When a Zr-site vacancy complexed with an O-site vacancy in monoclinic zirconia is calculated with hybrid DFT (HSE06) (remark: the host may rearrange around v_O–v_Zr(+2); a lower state of v_O–v_Zr(+2) may be missing; the host may rearrange around v_Zr(0); v_Zr can rearrange into a lower defect), the complex binding energy (> 0 is attractive) for Fermi level at the host's own trapped hole's level is 0.85 eV.
When Ta5N6 (P63/mcm, no. 193) (at 600 kelvin) is calculated with DFT (r2SCAN), the median mean free path (MFP) of heat-conducting phonons is 16 nm, the median group velocity of heat-carrying phonons is 2.5 km/s and the median relaxation time of heat-carrying phonons is 7.4 ps.
We ran r2SCAN+U on TaMnCa2O6 (P-1, no. 2) and found that its largest local spin moment inside an integration sphere is 3.33 μ_B.
When Ti6MoRu5 (Immm) is calculated with DFT (r2SCAN), the plasma frequency is 4.99 eV, the rms band velocity at the Fermi level is 5.85 ×10⁵ m/s, the electrical resistivity times electron MFP is 12.6 ×10⁻¹⁶ Ω m², the lowest plasma frequency ω_p is 4.83 eV, the maximum Drude plasma frequency is 5.27 eV and the product of resistivity and electron mean free path along the most favourable axis is 11.4 ×10⁻¹⁶ Ω m².
We ran r2SCAN+rVV10 on TlLuGeS3 (P21/m) and found that its first-order pressure coefficient of the electronic gap is -35.0 meV/GPa, its calculated derivative of the band gap with respect to ln V is 1.20 eV, its calculated volume deformation potential of the minimum direct band gap is 1.01 eV and its B is 34.4 GPa.
We ran DFT (r2SCAN) on a Zn substitutional on Fe in NiPdCoFe (P4mm, no. 99) (1 of 8 replaced) and found that its lattice constant a is 2.607 Å, its unit-cell parameter c is 7.219 Å, its average nearest-neighbor distance at the 12-coordinate dopant site is 2.623 Å and its atomic volume change ΔΩ/Ω_0 is 0.681 %.
When Pb3Li14K2O14 (Immm, no. 71) is calculated with DFT (r2SCAN), the distance to the convex hull is 0.0 meV per atom, the crystal binding energy relative to isolated atoms is 3.94 eV/atom, the calculated density is 4.61 g cm⁻³ and the energy of formation including the spin-orbit interaction is -1.740 eV/atom.
When hexagonal Ti(0001) on a cubic ZrO2(110) substrate is calculated with r2SCAN+rVV10, the shortest film–substrate distance is 1.98 Å and the dipole potential step across the interface is 2.74 eV.
We ran DFT-PBEsol on E-phase NiTiSi and found that its calculated band gap is 0.00 eV.
We ran DFT (r2SCAN) on K2YBiSeS3 (Pm) and found that its CBM effective mass is 0.42 m_e.
When a Mo2C/Si(100) Schottky contact is calculated with r2SCAN with HSE06 band edges (remark: this method failed its lab check), the Schottky barrier Φ_n is 0.42 eV and the Schottky barrier Φ_p is 0.70 eV.
We ran PET-MAD-S 1.6 (machine-learned potential) on SnCd (Pm-3m, no. 221) (remark: without LO-TO splitting) and found that its highest-frequency Γ mode without LO–TO splitting is 93 cm⁻¹.
We ran DFT (r2SCAN) on Ir3NaB2 (P6/mmm, no. 191) and found that its R(450 nm) is 42 %, its R(550 nm) is 34 %, its R(633 nm) is 42 % and its R(650 nm) is 46 %.
When GaCo3Zr2 (P63/mmc, no. 194) is calculated with DFT (r2SCAN) (remark: metallic, and in good metals electrons carry most of the heat), the ratio of bulk modulus to shear modulus is 1.99, the speed of sound (longitudinal) is 5.46 km/s, the transverse sound velocity is 2.99 km/s, the average sound velocity is 3.34 km/s, the Debye temperature θ_D is 406 K and the theoretical minimum κ_L is 1.1 W/m·K.
In experiments on TeSe4 (amorphous), the optical gap is 1.48 eV (film, 298 K, Tauc plot). We ran hybrid DFT (HSE06) on TeSe4 (Cc, no. 9) and found that its calculated band gap is 1.23 eV.
We ran DFT (r2SCAN) on Pd2BiLiO4 (P4/nmm, no. 129) (at 300 kelvin) and found that its cubic anharmonicity of the forces at classical thermal amplitudes as a percentage of the harmonic term is 16, its four-phonon scattering as a percentage of all scattering of heat-carrying phonons is 4 and its percent of lattice heat conduction due to interband phonon tunneling is 1.
We ran hybrid DFT (HSE06) on MoNb3Hf2C4 (P3m1, no. 156) (remark: doubtful: it includes the strain energy of another functional's geometry) and found that its E_f is -0.43 eV/atom.
When ScAgS2 (P3m1, no. 156) is calculated with DFT (r2SCAN), the G is 20.6 GPa, the E is 56.5 GPa, the negative ratio of transverse to axial strain is 0.37, the calculated density is 4.31 g cm⁻³, the B is 73.8 GPa and the universal anisotropy index A^U is 1.8.
We ran PET-OMat-S (machine-learned potential) on PbSnHf4As6 (I-42m, no. 121) (constrained to the Hf4PbGeAs6 lattice) and found that its lowest zone-centre optic mode frequency (negative when imaginary) is 55.25 cm⁻¹.
When Sn3As2S6 (P-3, no. 147) is calculated with r2SCAN+rVV10, the elastic tensor component C11 is 50.7 GPa, the elastic tensor component C12 is 30.8 GPa, the elastic tensor component C13 is 27.7 GPa, the elastic tensor component C33 is 61.4 GPa, the elastic tensor component C44 is 21.9 GPa and the elastic tensor component C14 is 9.4 GPa.
We ran DFT (r2SCAN) on Cu4Pt5 (I4/mmm, no. 139) (remark: doubtful: two programs disagree under PBEsol) and found that its mean atomic volume is 13.8 Å³ per atom.
We ran r2SCAN with HSE06 band edges on Tl on top of Al2O3 (remark: a learned potential made the glass; doubtful) and found that its Schottky barrier Φ_p is 4.592 eV.
When BaAl2Si2O8 (C2/c) is calculated with DFT (r2SCAN), the maximum phonon frequency is 1138 cm⁻¹, the highest LO phonon frequency at Γ is 1138 cm⁻¹, the average phonon frequency is 486 cm⁻¹, the equivalent Debye temperature for the first phonon frequency moment is 932 K, the max. phononic bandgap width is 173 cm⁻¹ and the E_ZPE is 90.3 meV per atom.
When RbLiSe (P4/nmm) is calculated with r2SCAN+rVV10, the highest principal lattice thermal conductivity (LTC) at room temperature from an r2SCAN phonon BTE calculation is 2.77 W/m·K and the relative increase in κ_ph at room temperature with all elements monoisotopic (r²SCAN including dispersion forces) is 2.3 %.